{"compound": "CoNi7Si8(-1 1 1)", "space_group": "P-1", "method": "the study of adsorption in HSE06 (starting from r2SCAN's structures)", "hybrid-DFT (HSE06) adsorption energy for *O [eV]": -1.52}